Computed values

formula & theory & remark & calculated Tauc gap energy ET [eV] & real part of the refractive index at 633 nm \\
\hline
a-Si0.82Al0.18O1.319N0.394 & r2SCAN with HSE06's shift & a learned potential made the glass & 5.465 & 1.617 \\